Simulation summary

r2SCAN predicts that HfBaSi3O9 [P-6c2] has a mean on site force constant (Ba) of 73 N/m, a mean on site force constant (Hf) of 412 N/m, a mean on site force constant (Si) of 752 N/m and a mean on site force constant (O) of 331 N/m.
r²SCAN+rVV10 predicts that amorphous Hf48Y26Al20Zr6 oxide (remark: a learned potential made the glass) has an electronic dielectric constant of 3.99 and a static dielectric constant of 17.8.
r2SCAN gives Zn2OS [Pmmn] an energy of formation of -1.08 eV per atom.
r²SCAN + spin-orbit coupling predicts that p-type conduction in ZrMg4N4 [P-1] has a highest power factor over relaxation time (300 K) of 10 ×10¹⁰ W/(m K² s), a highest power factor over relaxation time (600 K) of 14 ×10¹⁰ W/(m K² s) and a highest power factor over relaxation time (900 K) of 16 ×10¹⁰ W/(m K² s).
r²SCAN with HSE06 band edges gives F at the O position in MgSeO4 [Pnma] (8d site (0.12, 0.05, 0.33), in equilibrium with the host's decomposition products) a formation energy with Fermi level in mid gap of 2.00 eV.
optB86b-vdW predicts that CsCl-type AlRu has an energy of formation of -0.63 eV per atom. Experimentally, AlRu (Pm-3m) has a formation enthalpy of -120 kJ/mol.
r²SCAN+rVV10 predicts that AlBe2Cd2Ag2BS8 [P-4] has a volume of 18.6 Å³ per atom.
r²SCAN with HSE06 band edges predicts that a Cu antisite on the Cd site in wurtz-stannite SnCdCu2S4 (under the most favorable growth conditions for the defect) has a formation energy with Fermi level in mid gap of 0.36 eV.
r²SCAN + spin-orbit coupling predicts that conduction electrons in InRh2Nb2Sb [I-42d] (remark: The undoped crystal's own electrons and holes change the coefficient by 10 μV/K or more up to 10¹⁸ per cm³ at 600 K and up to 10¹⁹ at 900 K, and the second set's often at heavier doping and lower temperature too. Those values hang on the gap, and on giving electrons and holes the same relaxation time. HSE06 gives these bands a gap of 0.82 eV) has a Seebeck coefficient at 600 K (doping 1e+18 per cm³) of -395 μV/K, a Seebeck coefficient at 600 K (doping 1e+19 per cm³) of -350 μV/K, a Seebeck coefficient at 600 K (doping 1e+20 per cm³) of -173 μV/K and a Seebeck coefficient at 600 K (doping 1e+21 per cm³) of -49 μV/K.
r²SCAN+D4 predicts that the (10-10) face of Na6OTe2 [P-3m1] (17.6 Å thick film) has a surface electron affinity of 2.91 eV.
r²SCAN+rVV10 predicts that PdPtSe4 [C2/m] has a mean Bader basin volume (Pd) of 15.9 Å³, a mean Bader basin volume (Pt) of 17.9 Å³ and a mean Bader basin volume (Se) of 22.0 Å³.
r2SCAN predicts that Sc3SiTe2 [C2/m] has a net moment of 0.00 μB per atom.
HSE06 gives p-type conduction in hexagonal DyO3H3 a highest power factor over relaxation time (300 K) of 4.9 ×10¹⁰ W/(m K² s), a highest power factor over relaxation time (600 K) of 17 ×10¹⁰ W/(m K² s) and a highest power factor over relaxation time (900 K) of 29 ×10¹⁰ W/(m K² s).
r2SCAN gives Heusler Co2FeGe (+1.6% uniaxial deformation along [111]) a lowest optical phonon at the zone centre (negative if imaginary) of 202.4 cm⁻¹.
r2SCAN gives a neutral Zn vacancy in MgZnSeS [R3m] (Zn-rich) a change of net moment of 0.0 μB.
r2SCAN predicts that K2GePoO6 [R3] has a field gradient Vzz (Ge) of -0.049 ×10²¹ V/m², a field gradient's asymmetry (Ge) of 0.00, a quadrupole coupling size (Ge) of 0.230 MHz, a highest NQR line (Ge) of 0.038 MHz, a field gradient Vzz (Po) of 5.71 ×10²¹ V/m² and a field gradient's asymmetry (Po) of 0.00.
r2SCAN predicts that GdLiOSe [P4/nmm] has a distance to the next valence band of its spin of 0.00 eV.
r2SCAN predicts that Pt6RhBa3B2 [R-3m] has a colour CIELAB (L*) of 75, a colour CIELAB (a*) of 3, a colour CIELAB (b*) of 2 and a colour CIELAB (C*) of 4.
r²SCAN+rVV10 gives SnLa8As5 [I-4] a computed band gap with spin-orbit coupling of 0.00 eV.
SevenNet-0 (machine-learned potential) gives SnV6Si [Pm-3] a longitudinal speed of sound in a polycrystal of 5.953 km/s, a transverse speed of sound in a polycrystal of 2.820 km/s and an elastic Debye temperature of 390.5 K.
SCAN gives Al6IrSi2 [P31m] (remark: doubtful) a density of states within about 0.4 eV of the Fermi level of 0.255 states/eV per atom.
r²SCAN+rVV10 with HSE06 band edges predicts that Cu(111) on YTaO4(010) (M′-fergusonite structure) has an electron barrier of 1.20 eV.
HSE06+D3 predicts that WSe2 [P63/mmc] has a net moment of 0.00 μB per atom.
PET-OMat-S (machine-learned potential) predicts that Rh3V2Mg [P4/mmm] (remark: without LO-TO splitting) has a top optical phonon of 283 cm⁻¹.